Computed values

With r²SCAN+rVV10, we obtain for ZrHgS2 in R-3m a cell volume V (hexagonal axes) of 296.9 Å³ and a number of atoms in the cell of 12.
Calculations on Sr4ZnIn3 in P4/mmm, No. 123 with r2SCAN yield a conventional cell volume of 260.2 Å³, a number of atoms in the cell of 8 and a volume per atom of 32.52 Å³.
With PBEsol, we obtain for fcc Co (remark: doubtful) a cell volume (4 atoms) of 39.70 Å³.
Calculations on CuSn4 in Ccce, No. 68 with r2SCAN yield a volume of the conventional unit cell of 479.4 Å³ and a number of atoms in the cell of 20.
With r²SCAN+rVV10, we obtain for Fe2TiTe3 in P2_1/m, No. 11 a cell volume (Z = 2) of 292.3 Å³ and a volume per atom of 24.36 Å³.
With r2SCAN, we obtain for Ta3CN in P3m1, No. 156 a conventional cell volume (5 atoms) of 62.85 Å³.
With r²SCAN+D4, we obtain for δ-TaN in Fm-3m a volume of the conventional unit cell of 84.56 Å³ and a number of atoms in the cell of 8.
With r2SCAN, we obtain for Ca2YS3 in P-3m1, No. 164 a conventional cell volume of 133.4 Å³, a number of formula units Z of 1 and a volume per atom of 22.23 Å³.
With OFR2, we obtain for In4NP2As in Pmm2, No. 25 a cell volume V (Z = 1) of 184.9 Å³.
Calculations on LuCuS2 in Pnma with HSE06 yield a volume of the unit cell of 322.2 Å³, a number of formula units Z of 4 and a volume per atom of 20.14 Å³.
With SevenNet-0 (machine-learned potential), we obtain for AuCu5I6 in P3m1, No. 156 a volume of the conventional unit cell (12 atoms) of 345.0 Å³.
Calculations on InAlAsSb in P3m1 with PBEsol yield a volume of the conventional unit cell (4 atoms) of 114.0 Å³.